We ran r²SCAN+U on CoCrGeO6 (P42nm) and found that its E_above_hull is 98 meV/atom, its electronic DOS g(E$_{F}$) is 0.09 per eV per atom, its band value of the electronic specific heat coefficient is 1.89 mJ/(mol K²) and its crystal density is 5.66 g cm⁻³.
We ran DFT-r2SCAN on orthorhombic MgSc$_{3}$O (Cmcm, No. 63) and found that its E_above_hull is 58 meV/atom, its cohesive energy of the solid is 4.59 eV/atom, its electronic DOS g(E$_{F}$) is 0.65 per eV per atom, its band value of the electronic specific heat coefficient is 7.65 mJ/(mol K²) and its crystal density is 3.16 g cm⁻³.
We ran DFT-r2SCAN on eta-carbide Fe$_{6}$Mo$_{6}$C and found that its E_above_hull is 68 meV/atom, its cohesive energy of the solid is 5.30 eV/atom, its electronic DOS g(E$_{F}$) is 0.72 per eV per atom, its band value of the electronic specific heat coefficient is 22.0 mJ/(mol K²) and its crystal density is 9.13 g cm⁻³.
When orthorhombic Y$_{2}$LaAs$_{3}$ (Immm, No. 71) is calculated with r²SCAN+rVV10, the E_above_hull is 24 meV/atom, the cohesive energy of the solid is 5.49 eV/atom, the electronic DOS g(E$_{F}$) is 0.07 per eV per atom, the band value of the electronic specific heat coefficient is 0.96 mJ/(mol K²) and the crystal density is 5.74 g cm⁻³.
When Y2Ir4Ge3Si (P-4m2) is calculated with DFT-r2SCAN, the E_above_hull is 29 meV/atom, the cohesive energy of the solid is 6.20 eV/atom, the electronic DOS g(E$_{F}$) is 0.47 per eV per atom, the band value of the electronic specific heat coefficient is 11.0 mJ/(mol K²), the crystal density is 11.35 g cm⁻³ and the E$_{form}$ (SOC) is -0.885 eV/atom.
We ran DFT-r2SCAN on orthorhombic Al$_{4}$RhCoY$_{2}$ (Amm2, No. 38) and found that its E_above_hull is 33 meV/atom, its cohesive energy of the solid is 4.78 eV/atom, its electronic DOS g(E$_{F}$) is 0.64 per eV per atom, its band value of the electronic specific heat coefficient is 12.08 mJ/(mol K²) and its crystal density is 5.09 g cm⁻³.
When orthorhombic Ir$_{2}$EuB$_{2}$ (Fddd, No. 70) is calculated with DFT-r2SCAN, the E_above_hull is 0.0 meV/atom, the cohesive energy of the solid is 6.55 eV/atom, the electronic DOS g(E$_{F}$) is 0.36 per eV per atom, the band value of the electronic specific heat coefficient is 4.25 mJ/(mol K²), the crystal density is 12.34 g cm⁻³ and the E$_{form}$ (SOC) is -0.777 eV/atom.
We ran DFT-r2SCAN on tetragonal W$_{4}$VNb$_{3}$ (P4/mmm, No. 123) and found that its E_above_hull is 49 meV/atom, its cohesive energy of the solid is 7.00 eV/atom, its electronic DOS g(E$_{F}$) is 0.65 per eV per atom, its band value of the electronic specific heat coefficient is 12.32 mJ/(mol K²), its crystal density is 13.62 g cm⁻³ and its E$_{form}$ (SOC) is -0.012 eV/atom.
When tetragonal RuMo$_{8}$ (I4/mmm, No. 139) is calculated with DFT-r2SCAN, the E_above_hull is 82 meV/atom, the cohesive energy of the solid is 5.63 eV/atom, the electronic DOS g(E$_{F}$) is 0.82 per eV per atom, the band value of the electronic specific heat coefficient is 17.46 mJ/(mol K²) and the crystal density is 10.38 g cm⁻³.
When TiPdSi (Pnma) is calculated with DFT-r2SCAN, the E_above_hull is 0.0 meV/atom, the cohesive energy of the solid is 5.35 eV/atom, the electronic DOS g(E$_{F}$) is 0.13 per eV per atom, the band value of the electronic specific heat coefficient is 0.96 mJ/(mol K²) and the crystal density is 6.87 g cm⁻³.
We ran DFT-r2SCAN on tetragonal InPtBiO$_{6}$ (P4$_{2}$nm, No. 102) and found that its E_above_hull is 79 meV/atom, its cohesive energy of the solid is 4.13 eV/atom, its electronic DOS g(E$_{F}$) is 0.04 per eV per atom, its band value of the electronic specific heat coefficient is 0.81 mJ/(mol K²), its crystal density is 9.06 g cm⁻³ and its E$_{form}$ (SOC) is -1.042 eV/atom.
When tetragonal ZnPtIrHf (I$\bar{4}$m2, No. 119) is calculated with DFT-r2SCAN, the E_above_hull is 0.0 meV/atom, the cohesive energy of the solid is 6.06 eV/atom, the electronic DOS g(E$_{F}$) is 0.26 per eV per atom, the band value of the electronic specific heat coefficient is 2.48 mJ/(mol K²), the crystal density is 16.73 g cm⁻³ and the E$_{form}$ (SOC) is -0.887 eV/atom.
When La5MgZn4 (P4/mmm) is calculated with DFT-r2SCAN, the E_above_hull is 0.0 meV/atom, the cohesive energy of the solid is 3.01 eV/atom, the electronic DOS g(E$_{F}$) is 0.96 per eV per atom, the band value of the electronic specific heat coefficient is 22.7 mJ/(mol K²) and the crystal density is 5.94 g cm⁻³.
We ran DFT-r2SCAN on tetragonal Ga$_{6}$Mg (P4/nbm, No. 125) and found that its E_above_hull is 61 meV/atom, its cohesive energy of the solid is 2.69 eV/atom, its electronic DOS g(E$_{F}$) is 0.31 per eV per atom, its band value of the electronic specific heat coefficient is 5.11 mJ/(mol K²) and its crystal density is 5.61 g cm⁻³.
We ran r²SCAN+U on triclinic Co$_{2}$BaSbF$_{8}$ (P$\bar{1}$, No. 2) and found that its E_above_hull is 307 meV/atom, its electronic DOS g(E$_{F}$) is 0.69 per eV per atom, its band value of the electronic specific heat coefficient is 19.4 mJ/(mol K²), its crystal density is 4.73 g cm⁻³ and its E$_{form}$ (SOC) is -2.503 eV/atom.
When tetragonal Rh$_{6}$ZrSc (P4/mmm, No. 123) is calculated with DFT-r2SCAN, the E_above_hull is 1 meV/atom, the cohesive energy of the solid is 5.99 eV/atom, the electronic DOS g(E$_{F}$) is 0.86 per eV per atom, the band value of the electronic specific heat coefficient is 16.32 mJ/(mol K²) and the crystal density is 10.44 g cm⁻³.
We ran DFT-r2SCAN on tetragonal GaZn$_{2}$Pt$_{4}$Ti (P4/mmm, No. 123) and found that its E_above_hull is 61 meV/atom, its cohesive energy of the solid is 4.88 eV/atom, its electronic DOS g(E$_{F}$) is 0.32 per eV per atom, its band value of the electronic specific heat coefficient is 5.92 mJ/(mol K²), its crystal density is 14.53 g cm⁻³ and its E$_{form}$ (SOC) is -0.698 eV/atom.
When orthorhombic FeV$_{3}$N (Cmcm, No. 63) is calculated with DFT-r2SCAN, the E_above_hull is 127 meV/atom, the cohesive energy of the solid is 5.27 eV/atom, the electronic DOS g(E$_{F}$) is 0.75 per eV per atom, the band value of the electronic specific heat coefficient is 8.85 mJ/(mol K²) and the crystal density is 6.61 g cm⁻³.
We ran DFT-r2SCAN on tetragonal ZnCu$_{2}$Fe (P4mm, No. 99) and found that its E_above_hull is 80 meV/atom, its cohesive energy of the solid is 3.47 eV/atom, its electronic DOS g(E$_{F}$) is 0.37 per eV per atom, its band value of the electronic specific heat coefficient is 3.48 mJ/(mol K²) and its crystal density is 8.56 g cm⁻³.
When orthorhombic Mn$_{2}$LaCa$_{2}$O$_{7}$ (Cmcm, No. 63) is calculated with r²SCAN+U, the E_above_hull is 3 meV/atom, the electronic DOS g(E$_{F}$) is 0.05 per eV per atom, the band value of the electronic specific heat coefficient is 1.4 mJ/(mol K²) and the crystal density is 5.14 g cm⁻³.
We ran DFT-r2SCAN on orthorhombic Al$_{2}$PdCa (Pnma, No. 62) and found that its E_above_hull is 14 meV/atom, its cohesive energy of the solid is 4.03 eV/atom, its electronic DOS g(E$_{F}$) is 0.33 per eV per atom, its band value of the electronic specific heat coefficient is 3.08 mJ/(mol K²) and its crystal density is 4.20 g cm⁻³.
We ran DFT-r2SCAN on orthorhombic Sc$_{6}$CuS$_{4}$ (Cmcm, No. 63) and found that its E_above_hull is 0.0 meV/atom, its cohesive energy of the solid is 5.23 eV/atom, its electronic DOS g(E$_{F}$) is 0.52 per eV per atom, its band value of the electronic specific heat coefficient is 13.4 mJ/(mol K²) and its crystal density is 3.75 g cm⁻³.
When tetragonal Pt$_{4}$Fe (I4/m, No. 87) is calculated with DFT-r2SCAN, the E_above_hull is 65 meV/atom, the cohesive energy of the solid is 5.67 eV/atom, the electronic DOS g(E$_{F}$) is 0.99 per eV per atom, the band value of the electronic specific heat coefficient is 11.70 mJ/(mol K²), the crystal density is 18.71 g cm⁻³ and the E$_{form}$ (SOC) is -0.179 eV/atom.
We ran DFT-r2SCAN on orthorhombic Al$_{5}$Pt$_{3}$Ca (Pnma, No. 62) and found that its E_above_hull is 0.0 meV/atom, its cohesive energy of the solid is 5.16 eV/atom, its electronic DOS g(E$_{F}$) is 0.32 per eV per atom, its band value of the electronic specific heat coefficient is 6.75 mJ/(mol K²), its crystal density is 8.16 g cm⁻³ and its E$_{form}$ (SOC) is -1.025 eV/atom.